Calculated properties

According to DFT (r2SCAN), the (110) face of tetragonal Ti₃CuZn₂ (P4/mmm) (7.8 Å thick film) has a density of states within about 0.2 eV of the Fermi level of 1.222 states/eV per atom.

According to revTPSS, tetragonal Zr₅Te₄ (I4/m) ((001)-plane biaxial strain: -3%) has a density of states within about 0.2 eV of the Fermi level of 0.572 states/eV per atom.

At the PBEsol+SOC level, the (111) face of cubic Mn₃Ir (Pm3̄m) (8.2 Å thick film) (remark: doubtful) shows a density of states within about 0.2 eV of the Fermi level of 1.206 states/eV per atom and a largest orbital moment on one atom, in size of 0.038 μB.

According to hybrid DFT (HSE06), hexagonal Zr₃IrRh₂Zn₃ (P6̄2m) has a density of states within about 0.2 eV of the Fermi level of 0.607 states/eV per atom.

According to DFT (r2SCAN), TiCuGaAl (Pmmm) (on the lattice of HfCuGaAl) has a density of states within about 0.2 eV of the Fermi level of 0.457 states/eV per atom and a mean Fermi velocity of 4.660 10⁵ m/s.

At the DFT (r2SCAN) level, orthorhombic Ti₃B₄ (Immm) shows a density of states within about 0.2 eV of the Fermi level of 0.308 states/eV per atom.

At the DFT (r2SCAN) level, rhombohedral ordered Sn₀.₅Ge₂.₅C (R3m) ((0001)-plane biaxial strain: +0.75%) shows a density of states within about 0.2 eV of the Fermi level of 0.059 states/eV per atom, an energy relative to the unstrained cell of 1.172 meV/atom and a mean in-plane stress, positive in tension of 1.319 GPa.

According to hybrid DFT (HSE06), TaNi2Cu (Pmmm) (on the lattice of TaPt2Cu) has a density of states within about 0.2 eV of the Fermi level of 0.552 states/eV per atom and a mean Fermi velocity of 4.901 10⁵ m/s.

According to DFT (r2SCAN), rhombohedral In₃Al₂N₂As₃ (R3m) ((0001)-plane biaxial strain: +1.2%) has a density of states within about 0.2 eV of the Fermi level of 0.068 states/eV per atom, an energy relative to the unstrained cell of 2.839 meV/atom and a mean in-plane stress, positive in tension of 1.904 GPa.

According to DFT (r2SCAN), cubic TiV₄Nb (F4̄3m) has a density of states within about 0.2 eV of the Fermi level of 1.947 states/eV per atom.

According to HISS, tetragonal platinum monoboride (PtB) (I4₁/amd) has a density of states within about 0.2 eV of the Fermi level of 0.288 states/eV per atom.

At the LDA+U level, trigonal Li₃SmBi₂ (P3̄m1) shows a density of states within about 0.2 eV of the Fermi level of 0.540 states/eV per atom, a spin polarisation near the Fermi level of 28.31 % and a largest spin moment on one atom of 5.669 μB.

According to DFT-PBEsol, rhombohedral WAl₅ (R32) ((101̄0)-plane biaxial strain: -1%) has a density of states within about 0.2 eV of the Fermi level of 0.256 states/eV per atom, an energy relative to the unstrained cell of 2.913 meV/atom and a mean in-plane stress, positive in tension of -3.021 GPa.

At the MS2 level, tetragonal YbScRh₂Te₂ (P4̄m2) ((001)-plane biaxial strain: +0.5%) shows a density of states within about 0.2 eV of the Fermi level of 0.564 states/eV per atom.

According to r2SCAN+SOC, orthorhombic CaLaGaSi (Amm2) has a density of states within about 0.2 eV of the Fermi level of 0.376 states/eV per atom and a mean Fermi velocity of 3.320 10⁵ m/s.

At the vdW-DF3-opt2 level, trigonal Ta₂Cr₃C₂N₃ (P3m1) (lattice parameters set to Ta₂Mo₃C₂N₃ values) shows a density of states within about 0.2 eV of the Fermi level of 0.345 states/eV per atom.

At the mBEEF level, cubic ZrRu₃B (Pm3̄m) shows a density of states within about 0.2 eV of the Fermi level of 0.396 states/eV per atom.

At the r2SCAN+rVV10 level, cubic IrCo₃ (Pm3̄m) (remark: doubtful) shows a density of states within about 0.2 eV of the Fermi level of 0.837 states/eV per atom and a spin polarisation near the Fermi level of -47.26 %.

According to DFT (LDA), tetragonal Sr₂IrPt₃In₄ (P4̄m2) has a density of states within about 0.2 eV of the Fermi level of 0.463 states/eV per atom.

At the hybrid DFT (HSE06) level, TaB (Cmcm) (+3% shear strain between [100] and [010]) shows a density of states within about 0.2 eV of the Fermi level of 0.184 states/eV per atom, a mean Fermi velocity of 7.360 10⁵ m/s, an energy relative to the unstrained cell of 8.005 meV/atom and a shear stress of 7.686 GPa.

At the r2SCAN-L level, cubic LiCo₂Ge (Fm3̄m) shows a density of states within about 0.2 eV of the Fermi level of 0.484 states/eV per atom and a mean Fermi velocity of 4.406 10⁵ m/s.

According to DFT (r2SCAN), tetragonal Co₃Cu₅ (P4/mmm) has a density of states within about 0.2 eV of the Fermi level of 0.586 states/eV per atom, a spin polarisation near the Fermi level of -52.57 %, a largest spin moment on one atom of 1.936 μB and an orbital moment of the most magnetic element of 0.059 μB.

According to r2SCAN+rVV10, orthorhombic Cd₃SnSe₃Te (Amm2) (lattice parameters set to Pb₃SnSe₃Te values) has a density of states within about 0.2 eV of the Fermi level of 0.072 states/eV per atom.

At the LAK level, tetragonal HgGaS₂ (I4/mcm) (lattice parameters set to InGaS₂ values) shows a density of states within about 0.2 eV of the Fermi level of 0.293 states/eV per atom.

According to N12, the (001) face of monoclinic TaW₂ (C2/m) (12.1 Å thick film) has a density of states within about 0.2 eV of the Fermi level of 0.686 states/eV per atom.

At the DFT (r2SCAN) level, hexagonal UPdSn (P6₃/mmc) shows a density of states within about 0.2 eV of the Fermi level of 0.665 states/eV per atom, a spin polarisation near the Fermi level of 39.01 % and a largest spin moment on one atom of 2.806 μB. As measured, UPdSn (GaGeLi type, P63mc) has an ordered moment of 2 μB (for U, approximate value).

At the DFT (r2SCAN) level, CrRu2Rh6 (C2/m) (-1.2% biaxial strain in the (001) plane) shows a density of states within about 0.2 eV of the Fermi level of 1.035 states/eV per atom, an energy relative to the unstrained cell of 7.499 meV/atom and a mean in-plane stress, positive in tension of -7.603 GPa.

At the optB88-vdW level, trigonal WSTe (P3̄m1) (lattice parameters set to HfSTe values) shows a density of states within about 0.2 eV of the Fermi level of 0.571 states/eV per atom.

At the rev-vdW-DF2+SOC level, orthorhombic TaNbMn (Imma) shows a density of states within about 0.2 eV of the Fermi level of 0.931 states/eV per atom, a largest spin moment on one atom of 1.096 μB and a largest orbital moment on one atom, in size of 0.032 μB.

According to DFT (r2SCAN), the (112̄0) face of rhombohedral Y₃C₂ (R3̄m) (5.4 Å thick film) has a density of states within about 0.2 eV of the Fermi level of 0.311 states/eV per atom.

According to DFT (r2SCAN), orthorhombic ScZr₂In₃ (Cmmm) ((010)-plane biaxial strain: -2.4%) has a density of states within about 0.2 eV of the Fermi level of 0.734 states/eV per atom, an energy relative to the unstrained cell of 13.20 meV/atom and a mean in-plane stress, positive in tension of -4.051 GPa.

At the MS-PBEl level, tetragonal Fe₂Ni₃Pt (P4/mmm) shows a density of states within about 0.2 eV of the Fermi level of 0.910 states/eV per atom, a spin polarisation near the Fermi level of -55.64 % and a largest spin moment on one atom of 2.846 μB.